Computed values

We ran WC on MnFe$_{3}$ [No. 65] (remark: another spin order may be lower) and found that its net moment per formula unit is 7.40 μB.
When Cu$_{5}$O$_{4}$(PO$_{4}$)$_{2}$ [No. 2] is calculated with r2SCAN, the net moment per formula unit is 0.00 μB.
When AgCuSc$_{2}$Te$_{4}$ [No. 156] is calculated with HSE06, the net moment per formula unit is 0.00 μB.
We ran r2SCAN on Zr6Co5Ni [Immm] and found that its net moment per formula unit is 3.91 μB.
When Fe$_{2}$ZnAl [No. 119] is calculated with r2SCAN+rVV10 (remark: another spin order may be lower), the net moment per formula unit is 4.96 μB.
We ran r2SCAN+rVV10 on Ni$_{2}$In$_{3}$ [No. 164] and found that its net moment per formula unit is 0.00 μB.
When Nb$_{3}$GaAl$_{8}$ [No. 71] is calculated with PBEsol, the net moment per formula unit is 0.00 μB.
When SnGeO [C2/m] is calculated with r2SCAN+rVV10, the net moment per formula unit is 0.00 μB.
We ran r2SCAN+rVV10 on AgMg$_{3}$Se$_{4}$ [No. 221] and found that its net moment per formula unit is 0.00 μB.
We ran r2SCAN on Sr$_{2}$CuRuO$_{6}$ [No. 127] and found that its net moment per formula unit is 0.00 μB.
We ran r2SCAN on CsSnH$_{3}$ [No. 160] and found that its net moment per formula unit is 0.00 μB.
We ran r2SCANh on Ge$_{7}$Si [No. 215] and found that its net moment per formula unit is 0.00 μB.
We ran r2SCAN on TiCoSi [Pnma] and found that its net moment per formula unit is 0.83 μB.
We ran r2SCAN on As$_{2}$Te$_{2}$Se [No. 8] and found that its net moment per formula unit is 0.00 μB.
When FeGaSn [No. 70] is calculated with r2SCAN, the net moment per formula unit is 2.28 μB.
When KBaOsO$_{4}$ [No. 107] is calculated with r2SCAN, the net moment per formula unit is 0.00 μB.
When GdAsTe [No. 62] is calculated with r2SCAN+rVV10, the net moment per formula unit is 0.00 μB.
We ran r2SCAN+U on KLaBiSb$_{3}$O$_{11}$ [No. 195] and found that its net moment per formula unit is 0.00 μB.
We ran r2SCAN+U on Rb$_{2}$NaMnCl$_{6}$ [No. 14] and found that its net moment per formula unit is 4.0 μB.
When ZrMn$_{2}$ [No. 227] is calculated with SCAN, the net moment per formula unit is 3.09 μB.
When Nb5Ga4 [P63/mcm] is calculated with PBE, the net moment per formula unit is 0.00 μB.
When Cr$_{5}$Ga [No. 12] is calculated with r2SCAN+rVV10, the net moment per formula unit is 0.00 μB.
When Mg$_{4}$Sn$_{3}$O$_{10}$ [No. 2] is calculated with r2SCAN, the net moment per formula unit is 0.00 μB.
We ran PBE on MnAs [No. 62] and found that its net moment per formula unit is 1.8 μB.
When ErSc3In2N6 [P3m1] is calculated with SOGGA (remark: doubtful: the cell isn't fully relaxed; another spin order may be lower), the net moment per formula unit is 3.0 μB.
We ran HSE06+D3 on CaIn$_{2}$Te$_{2}$Se$_{2}$ [No. 166] and found that its net moment per formula unit is 0.00 μB.
When LiScO$_{2}$ [No. 194] is calculated with r2SCAN, the net moment per formula unit is 0.00 μB.
When BaGd$_{2}$O$_{3}$ [No. 12] is calculated with optPBE-vdW, the net moment per formula unit is 0.00 μB.
We ran r2SCAN+U on UHg2TlI6 [R-3, No. 148] and found that its net moment per formula unit is 0.00 μB.
We ran r2SCAN+rVV10 on LiSbSe2 [I41/amd] and found that its net moment per formula unit is 0.00 μB.
When La$_{4}$Ga$_{6}$O$_{15}$ [No. 46] is calculated with r2SCAN, the net moment per formula unit is 0.00 μB.
When BaCa3Ti4O12 [P4/mmm] is calculated with r2SCAN, the net moment per formula unit is 0.00 μB.